Computed values

When RbSbO₃ in Pn3̄ is calculated with DFT-r2SCAN, the conventional cell volume (Z = 12) is 928.2 Å³.